Ga3Al5Co6 (#6) (Pm ordering, 58% unlike pairs) was studied in LDA, where its mean density of states in a window of roughly ±0.4 eV centred on EF equals 0.704 states/eV per atom.